With r²SCAN, we obtain for hexagonal NbAlB4 (space group P6/mmm, no. 191) a unit cell volume (6 atoms) of 53.22 Å³.